## InGa<sub>4</sub>AsSb<sub>4</sub> in #8
PBEsol results
K<sub>0</sub>: 52 GPa

## CdHg3SSe2Te in Cm
PBEsol results
K<sub>0</sub>: 51 GPa

## MgMnSiO4 in Pnma
r²SCAN+U results
K<sub>0</sub>: 129 GPa

## delafossite CuCrO<sub>2</sub>
r²SCANh, Reuss's bound, as under hydrostatic pressure results
K<sub>0</sub>: 166 GPa
experimental value: bulk modulus 156 GPa (delafossite, powder, 298 K, 3rd-order Birch-Murnaghan fit, high-pressure XRD)

## Y<sub>6</sub>SbAs<sub>2</sub>P<sub>3</sub> in #12
r2SCAN results
K<sub>0</sub>: 82 GPa

## Zn<sub>4</sub>TeSe<sub>3</sub> in #160
r2SCAN results
K<sub>0</sub>: 60 GPa

## zirconium tin oxide Zr<sub>3</sub>SnO<sub>8</sub> in #3
r2SCAN results
K<sub>0</sub>: 155 GPa

## ScMgZn<sub>2</sub> intermetallic in #194
r2SCAN results
K<sub>0</sub>: 72 GPa

## magnesium vanadium oxide Mg<sub>7</sub>VO<sub>8</sub> in #123
r²SCAN+U results
K<sub>0</sub>: 170 GPa

## SrNdCrRuO<sub>6</sub> in #4
r2SCAN results
K<sub>0</sub>: 178 GPa

## Ba3Lu2O7 in I4/mmm
r2SCAN results
K<sub>0</sub>: 102 GPa

## Ba<sub>8</sub>Sr<sub>6</sub>Pt intermetallic in #148
r2SCAN results
K<sub>0</sub>: 11 GPa

## Pt<sub>5</sub>SiSb in #123
r2SCAN results
K<sub>0</sub>: 210 GPa

## MoNiCu intermetallic in #187
r2SCAN results
K<sub>0</sub>: 236 GPa

## PuS in Pm-3m
SevenNet-l3i5 (machine-learned potential) results
K<sub>0</sub>: 46 GPa
experimental value: PuS (Fm-3m): bulk modulus 119 GPa

## ThNi2Ir3 in P6/mmm
r2SCAN results
K<sub>0</sub>: 240 GPa

## PdHg intermetallic in #194
r2SCAN results
K<sub>0</sub>: 106 GPa

## europium zinc germanide EuZn<sub>2</sub>Ge<sub>2</sub> in #129
r2SCAN results
K<sub>0</sub>: 70 GPa

## BaTiN2 in I-42d
PBEsol results
K<sub>0</sub>: 102 GPa

## lanthanum nickel aluminum sulfide La<sub>3</sub>NiAlS<sub>7</sub> in #173
r2SCAN results
K<sub>0</sub>: 59 GPa

## iron cobalt platinum nitride Fe<sub>2</sub>CoPtN in #123
r2SCAN results
K<sub>0</sub>: 214 GPa

## magnesium cadmium sulfide Mg<sub>4</sub>CdS<sub>5</sub> in #119
r2SCAN results
K<sub>0</sub>: 60 GPa

## BaEr4Si5O17 in P21/m
r2SCAN results
K<sub>0</sub>: 126 GPa

## C<sub>3</sub>H<sub>4</sub>CdIN<sub>3</sub>S in #14
r²SCAN+rVV10 results
K<sub>0</sub>: 12 GPa

## manganese iron indium oxide MnFe<sub>4</sub>In<sub>5</sub>O<sub>15</sub> in #63
r²SCAN+U results
K<sub>0</sub>: 186 GPa

## Ni6ZnGe in P-6m2
MACE-MPA-0 (machine-learned potential) results
K<sub>0</sub>: 170 GPa